According to r2SCAN meta-GGA, orthorhombic CaSr$_{2}$Ba$_{2}$ in Immm has a Ca magnetic moment of 0.06 μ_B.

According to r2SCAN meta-GGA, cubic Pa$_{3}$SrBa$_{4}$O$_{12}$ in Im$\bar{3}$m has a mean atomic volume of 18 Å^3/atom.

According to Boltzmann equation in r2SCAN+U, O3-CrNaO$_{2}$ (remark: without scattering by spins) has a lattice thermal conductivity anisotropy κ$_{max}$/κ$_{min}$ at 300 K (r2SCAN+U, BTE) of 2.86, a lattice thermal conductivity κ$_{l}$ along the lowest-conductivity direction, calculated with r²SCAN+U at 300 K of 11 W m-1 K-1 and a r2SCAN+U BTE lattice thermal conductivity κ$_{lat}$ at 300 K, averaged over x, y and z of 24.66 W m-1 K-1.

According to r2SCAN meta-GGA, rhombohedral ZrMgLa$_{2}$O$_{6}$ in R$\bar{3}$ has a ΔH$_{f}$ of -3.6 eV/atom.

According to r2SCAN meta-GGA, triclinic Al$_{5}$Ca$_{3}$NaSiO$_{13}$ in P1 has a ΔH$_{f}$ of -3.2 eV/atom.

At the r2SCAN meta-GGA level, hexagonal AlCoZr in P$\bar{6}$2m shows a V$_{zz}$ at the Zr nucleus of 3.67 ×10²¹ V/m², a zirconium electric field gradient (EFG) asymmetry parameter of 0.66, a magnitude of C$_{Q}$(Zr) of 15.6 MHz, a max. NQR freq. (Zr) of 4.37 MHz, a V$_{zz}$ at the Al nucleus of 0.94 ×10²¹ V/m² and an aluminum electric field gradient (EFG) asymmetry parameter of 0.33.

At the r2SCAN+rVV10 level, amorphous Sb20Ge5Se58S17 shows a dens. of 4.462 g/cc, a mean bond length ⟨d⟩ of 2.480 Å and a formation energy of -0.084 eV/atom.

According to r2SCAN meta-GGA, orthorhombic Ni$_{2}$MgSc$_{2}$ in Immm has a real part ε$_{1}$ of the complex permittivity for 633 nm light of -2.8 and an imaginary part of the dielectric constant at a wavelength of 633 nm of 19.

According to HSE06 hybrid DFT, orthorhombic Au$_{3}$Y in Pmmn has a theoretical energy gap of 0.0 eV.

At the r2SCAN meta-GGA level, trigonal GaInCaF$_{6}$ in P312 (remark: signs depend on the cell's orientation) shows a linear electro-optic coefficient r$_{41}$ of 1.51 pm/V and a linear electro-optic coefficient r$_{22}$ of -1.37 pm/V.

At the r2SCAN meta-GGA level, tetragonal Bi$_{2}$InZr$_{4}$ in I$\bar{4}$2d shows an imaginary part of the dielectric constant due to interband transitions at 3 eV of 12 and an imaginary part of the dielectric constant due to interband transitions at 5 eV of 10.

At the PET-OMat-S (machine-learned potential) level, orthorhombic Al$_{4}$Co$_{4}$Rh$_{2}$Ru$_{2}$Ti$_{3}$Ta in Fmm2 shows a mean atomic volume of 14 Å^3/atom.